Computed values

Gd2Si4CN6 (space group P2_1/c); HSE06 hybrid DFT; computed minimum vertical gap between the valence and conduction bands: 4.29 eV
Au2RhIn (space group I-4m2); r2SCAN meta-GGA; principal EFG component V_zz at the Rh site: 2.40 ×10²¹ V/m²; quadrupole asymmetry parameter for rhodium: 0.00; principal EFG component V_zz at the In site: -4.73 ×10²¹ V/m²; quadrupole asymmetry parameter for indium: 0.00; In NQCC (absolute value): 88.4 MHz; highest ν_NQR(In): 14.7 MHz
CaHfNi2Sb2 (space group P-4m2); HSE06 hybrid DFT; computed E_g: 0.51 eV
Cs3Fe2S4 (space group Pnma); r2SCAN+rVV10; elastic stiffness C11: 42.9 GPa; elastic stiffness C12: 16.2 GPa; elastic stiffness C13: 14.2 GPa; elastic stiffness C22: 50.5 GPa; elastic stiffness C23: 16.9 GPa; elastic stiffness C33: 44.0 GPa
SrCu2Ga3 (space group P6/mmm); HSEsol; density of states within about 0.2 eV of the Fermi energy: 0.268 states/eV per atom
Ba2Sr6RhPd (space group Fm-3m); r2SCAN meta-GGA; energy above the hull (EAH): 42 meV per atom; cohesive energy per atom: 2.64 eV/atom; density: 3.68 g/cc
Ir3Te2Se4 (space group C2/m); r2SCAN meta-GGA; shear modulus of elasticity: 58.2 GPa; Young modulus: 148 GPa; Poisson's coefficient ν: 0.27; density: 10.2 g/cc; B: 102 GPa; universal elastic anisotropy index: 0.82
Zr2SnSb3 (space group P-4m2), Sn-119 Mossbauer data; r2SCAN meta-GGA; Sn IS vs. CaSnO3 or SnO2: 2.00 mm/s; Sn Mössbauer ΔE_Q: 2.18 mm/s; principal EFG component V_zz at the Sn site: -26.3 ×10²¹ V/m²; quadrupole asymmetry parameter for tin: 0.00